{"formula": "Ag₂AlSbSe₄", "sg": "No. 1", "xc": "r2SCAN+rVV10", "stiffness matrix element C44 [GPa]": 19.9, "stiffness matrix element C55 [GPa]": 17.2, "stiffness matrix element C66 [GPa]": 15.2, "stiffness matrix element C14 [GPa]": -7.5, "stiffness matrix element C15 [GPa]": 2.4, "stiffness matrix element C16 [GPa]": -3.4}
{"formula": "Heusler ScPd₂Al", "sg": "No. 225", "xc": "r2SCAN", "stiffness matrix element C11 [GPa]": 183, "stiffness matrix element C12 [GPa]": 123, "stiffness matrix element C44 [GPa]": 55.9}
{"formula": "Y₃Mg₃PtGa₂", "sg": "No. 189", "xc": "r2SCAN", "stiffness matrix element C11 [GPa]": 120, "stiffness matrix element C12 [GPa]": 38.0, "stiffness matrix element C13 [GPa]": 54.8, "stiffness matrix element C33 [GPa]": 110, "stiffness matrix element C44 [GPa]": 61.3}
{"formula": "CaLaIrCu", "sg": "No. 38", "xc": "r2SCAN", "stiffness matrix element C11 [GPa]": 111, "stiffness matrix element C12 [GPa]": 52.6, "stiffness matrix element C13 [GPa]": 50.2, "stiffness matrix element C22 [GPa]": 101, "stiffness matrix element C23 [GPa]": 39.5, "stiffness matrix element C33 [GPa]": 87.6}
{"formula": "Sc₂Al₂Ge₂C", "sg": "No. 139", "xc": "r2SCAN", "stiffness matrix element C11 [GPa]": 202, "stiffness matrix element C12 [GPa]": 81.3, "stiffness matrix element C13 [GPa]": 47.2, "stiffness matrix element C33 [GPa]": 214, "stiffness matrix element C44 [GPa]": 58.3, "stiffness matrix element C66 [GPa]": 98.9}
{"formula": "Zr₂Nb₃Ga₄", "sg": "No. 14", "xc": "r2SCAN", "stiffness matrix element C44 [GPa]": 81.3, "stiffness matrix element C55 [GPa]": 80.9, "stiffness matrix element C66 [GPa]": 97.7, "stiffness matrix element C15 [GPa]": 4.6, "stiffness matrix element C25 [GPa]": -2.8, "stiffness matrix element C35 [GPa]": -7.5}
{"formula": "La₈Au₂Si", "sg": "No. 12", "xc": "r2SCAN", "stiffness matrix element C46 [GPa]": -1.4}
{"formula": "SrPd₂AsP", "sg": "No. 107", "xc": "r2SCAN", "stiffness matrix element C11 [GPa]": 166, "stiffness matrix element C12 [GPa]": 52.7, "stiffness matrix element C13 [GPa]": 75.9, "stiffness matrix element C33 [GPa]": 155, "stiffness matrix element C44 [GPa]": 54.5, "stiffness matrix element C66 [GPa]": 32.8}
{"formula": "ZnS", "sg": "No. 156", "xc": "r2SCAN", "stiffness matrix element C11 [GPa]": 129, "stiffness matrix element C12 [GPa]": 59.8, "stiffness matrix element C13 [GPa]": 45.2, "stiffness matrix element C33 [GPa]": 148, "stiffness matrix element C44 [GPa]": 30.3, "stiffness matrix element C14 [GPa]": 0.0}
{"formula": "LaMgPt", "sg": "P-62m", "xc": "r2SCAN", "stiffness matrix element C11 [GPa]": 99.4, "stiffness matrix element C12 [GPa]": 54.7, "stiffness matrix element C13 [GPa]": 66.3, "stiffness matrix element C33 [GPa]": 111, "stiffness matrix element C44 [GPa]": 32.8}
{"formula": "Ni3Mn3Te2O16", "sg": "Cm", "xc": "r2SCAN+U", "stiffness matrix element C46 [GPa]": 1.8}
{"formula": "RhRuS₄", "sg": "No. 14", "xc": "r2SCAN", "stiffness matrix element C46 [GPa]": 6.8}